[GGA-PBEsol] hexagonal LaNi3Cu2 [P6/mmm]: cell volume V = 84.94 Å³, number of atoms in the cell = 6
[r2SCAN+rVV10] tetragonal Hg2Cd2ZnTe5 [I-4m2]: unit cell volume = 665.6 Å³, number of formula units Z = 2
[GGA-PBEsol] ZnSnS2 [Pmm2]: unit cell volume = 82.36 Å³, number of formula units Z = 1
[GGA-PBEsol] hexagonal KSnBi [P6_3mc]: unit-cell volume = 226.4 Å³, number of formula units Z = 2
[GGA-PBEsol] GaAlNAs [P3m1]: unit-cell volume (Z = 1) = 65.96 Å³
[GGA-PBE] Cu6MnO8 [R-3m]: unit-cell volume (hexagonal axes) = 461.3 Å³, number of atoms in the cell = 45
[GGA-PBE] In [I4/mmm]: volume of the conventional unit cell = 55.57 Å³, number of atoms in the cell = 2, volume per atom = 27.79 Å³
[r2SCAN+rVV10] monoclinic ordered NiTe0.25S0.75 [Pm]: cell volume V (8 atoms) = 136.5 Å³, volume per atom = 17.07 Å³
[rev-vdW-DF2] MgCoGe [P4/nmm]: cell volume V (Z = 2) = 92.29 Å³, volume per atom = 15.38 Å³
[r²SCAN] tetragonal Zr2CN [P4/mmm]: unit cell volume = 50.23 Å³, number of atoms in the cell = 4
[HSE] rhombohedral ordered Zn0.25Cd0.75Se0.25Te0.75 [R3m]: unit cell volume (hexagonal axes) = 773.1 Å³, number of atoms in the cell = 24
[vdW-DF2] ScCu2Co [P4/mmm]: unit-cell volume (Z = 1) = 57.92 Å³
[MACE-MPA-0 (machine-learned potential)] cubic Co7Ag [Fm-3m]: cell volume V = 379.0 Å³, number of atoms in the cell = 32
[r²SCAN] cubic NiGa2 [Fm-3m]: volume of the conventional unit cell = 178.1 Å³, number of atoms in the cell = 12
[r²SCAN] Sr2HgPd4Sb3 [P-4m2]: unit cell volume = 233.2 Å³, number of formula units Z = 1, volume per atom = 23.32 Å³
[GGA-PBE] tetragonal TbFeSi [P4/nmm]: unit cell volume = 107.1 Å³, number of atoms in the cell = 6
[r2SCAN+rVV10] LiMo3NS5 [Cm]: cell volume V = 324.4 Å³, number of formula units Z = 2
[PBE+U] tetragonal EuPdRhGe2 [P4/nmm]: conventional cell volume = 194.2 Å³, number of atoms in the cell = 10
[GGA-PBEsol] orthorhombic Pt2Co3Cu3 [C222]: cell volume (16 atoms) = 193.0 Å³
[GGA-PBEsol] cubic Cs2AgYBr6 [Fm-3m]: unit cell volume = 1365 Å³, number of formula units Z = 4
[r²SCAN] tetragonal Mo2OsB2 [P4/mbm]: cell volume V = 111.0 Å³, number of formula units Z = 2
[GGA-PBE] cubic MgZnGa4O8 [F-43m]: unit-cell volume = 605.6 Å³, number of formula units Z = 4
[r2SCAN+D4] monoclinic C2S2Cl4 [P2_1/c]: unit cell volume = 353.8 Å³, number of atoms in the cell = 16
[GGA-PBEsol] orthorhombic ScAuGa [Pnma]: unit cell volume = 214.4 Å³, number of formula units Z = 4
[GGA-PBEsol] cubic Au7Cu [Fm-3m]: volume of the unit cell (Z = 4) = 525.8 Å³
[HSE] Heusler Ru2TiSn: unit cell volume = 241.1 Å³, number of atoms in the cell = 16, volume per atom = 15.07 Å³
[r²SCAN] cubic Se [Pm-3m]: volume of the unit cell (1 atom) = 22.23 Å³
[GGA-PBEsol] Rh5Cu2 [Immm]: unit cell volume = 181.9 Å³, number of atoms in the cell = 14
[GGA-PBE] trigonal Al2NP [P3m1]: conventional cell volume = 122.2 Å³, number of formula units Z = 2
[r²SCAN] hexagonal Cs3Nb4S8 [P-6]: cell volume (15 atoms) = 357.1 Å³, volume per atom = 23.81 Å³
[r2SCAN+rVV10] orthorhombic ScSeBr [Pmmn]: cell volume V (Z = 2) = 160.1 Å³
[GGA-PBEsol] hexagonal LaAgAs [P6_3/mmc]: volume of the conventional unit cell = 137.6 Å³, number of atoms in the cell = 6